crystal & space group & method & shortest Te–neighbor distance in the first coordination shell [Å] & longest Te–neighbour distance in the first coordination sphere [Å] \\
\hline
Y$_{3}$CoTe & P2$_{1}$/m, #11 & r2SCAN meta-GGA & 3.166 & 3.295 \\